DFT results

Ga1 Mn1 Ni1 Ru1 in F-43m was studied in DFT (PBEsol), where its volume of the conventional unit cell (Z = 4) equals 199.6 Å³ and its volume per atom equals 12.47 Å³.
Within DFT (PBEsol), Sr2CrReO6 in Fm-3m (remark: doubtful) is found to have a volume of the conventional unit cell of 461.5 Å³ and a number of formula units Z of 4.
As2 Ca1 Ni1 V1 in I-4m2 was studied in DFT (PBEsol), where its volume of the conventional unit cell (10 atoms) equals 175.5 Å³ and its volume per atom equals 17.55 Å³.
Ag1 Ga1 Mn1 O4 in Cmcm was studied in PBE+U, where its volume of the conventional unit cell equals 340.8 Å³ and its number of atoms in the cell equals 28.
Within DFT (PBEsol), Al1 Ru2 Ta1 in P4/mmm is found to have a volume of the conventional unit cell of 57.51 Å³ and a number of formula units Z of 1.
silver aluminum selenide in Ama2 was studied in DFT (PBEsol), where its volume of the conventional unit cell (32 atoms) equals 779.1 Å³.
As1 Cr1 Hf1 in P-62m was studied in HSE03, where its volume of the conventional unit cell (9 atoms) equals 137.9 Å³.
sodium carbide in I4_1/acd was studied in DFT (r2SCAN), where its volume of the conventional unit cell (Z = 8) equals 565.8 Å³.
Within DFT (r2SCAN), Cu2 In1 O2 Sc1 Te2 in P4mm is found to have a volume of the conventional unit cell of 142.3 Å³, a number of formula units Z of 1 and a volume per atom of 17.79 Å³.
Bi1 Cu1 S2 in P3m1 was studied in DFT (PBEsol), where its volume of the conventional unit cell equals 90.02 Å³ and its number of formula units Z equals 1.
Within PET-OMat-S+D3(BJ) (machine-learned potential), Cd8 S3 Se5 in R3m is found to have a volume of the conventional unit cell (hexagonal axes) of 1313 Å³ and a number of formula units Z of 3.
Within MACE-MPA-0 (machine-learned potential), In1 N3 Sc2 in P4/mmm is found to have a volume of the conventional unit cell (12 atoms) of 144.2 Å³.
Al3 Cu1 La1 in Fmm2 was studied in r2SCAN+D3(BJ)-ATM+SOC, where its volume of the conventional unit cell (Z = 4) equals 386.9 Å³ and its volume per atom equals 19.34 Å³.
Within DFT-LDA, TiNbCN in I-4m2 is found to have a volume of the conventional unit cell (16 atoms) of 161.1 Å³ and a volume per atom of 10.07 Å³.
Within DFT (PBEsol), Ge4 Si7 Sn1 in Cm is found to have a volume of the conventional unit cell (24 atoms) of 525.4 Å³ and a volume per atom of 21.89 Å³.
Within SCAN, Cu2 Ge1 Sc2 Sn1 in P3m1 is found to have a volume of the conventional unit cell of 104.6 Å³ and a number of formula units Z of 1.
Within DFT (r2SCAN), Ba1 Bi4 Ca1 Mg4 in Cmme is found to have a volume of the conventional unit cell of 1246 Å³ and a number of formula units Z of 4.
Within DFT (r2SCAN), Al1 Ni1 Sc2 in Pmm2 is found to have a volume of the conventional unit cell of 70.88 Å³ and a number of atoms in the cell of 4.
Within MACE-MPA-0 (machine-learned potential), Cu4 Ga2 Ni5 Pt1 in C2/m is found to have a volume of the conventional unit cell (Z = 2) of 292.0 Å³.
Sr4CeTh3P8 in R-3m was studied in r2SCAN+rVV10, where its volume of the conventional unit cell (hexagonal axes) equals 1307 Å³ and its number of atoms in the cell equals 48.
LiNbO3-type iron(II) titanate was studied in DFT (PBE), where its volume of the conventional unit cell (hexagonal axes, 30 atoms) equals 314.1 Å³ and its volume per atom equals 10.47 Å³.
HfMo3S4Te2Se2 in Cm was studied in DFT (PBEsol), where its volume of the conventional unit cell (Z = 2) equals 510.2 Å³.
O6 Rh1 Ru2 in Cmmm was studied in DFT (r2SCAN), where its volume of the conventional unit cell (Z = 4) equals 375.5 Å³.
Within PET-OMAD-S (machine-learned potential), gold(III) bromide in R-3m is found to have a volume of the conventional unit cell (hexagonal axes, 12 atoms) of 353.6 Å³.
Within MS-PBEl, Ir2Pt2Ni3Al7 in P4/mmm is found to have a volume of the conventional unit cell (14 atoms) of 182.3 Å³.
Bi2 Rb1 in Fd-3m was studied in DFT-LDA, where its volume of the conventional unit cell equals 833.2 Å³, its number of atoms in the cell equals 24 and its volume per atom equals 34.72 Å³.
Al9 Mn2 Sr1 in P6/mmm was studied in DFT (PBEsol), where its volume of the conventional unit cell (Z = 1) equals 213.9 Å³.
Within DFT (PBEsol), zinc selenide is found to have a volume of the conventional unit cell of 179.2 Å³, a number of formula units Z of 4 and a volume per atom of 22.40 Å³.
ordered As0.5P1.5Bi in Cm was studied in DFT-LDA (remark: doubtful: it relaxed to a cell whose proportions differ from the given one's by over 8%), where its volume of the conventional unit cell (12 atoms) equals 290.2 Å³.
YTi2Ge2 in I4/mmm was studied in mBEEF, where its volume of the conventional unit cell equals 190.4 Å³, its number of formula units Z equals 2 and its volume per atom equals 19.04 Å³.
iron(III) niobate in C2/m was studied in r2SCAN+U, where its volume of the conventional unit cell (24 atoms) equals 307.4 Å³.
Within SevenNet-0 (machine-learned potential), Cd2 Te3 Zn1 in Imm2 is found to have a volume of the conventional unit cell (Z = 2) of 407.6 Å³ and a volume per atom of 33.97 Å³.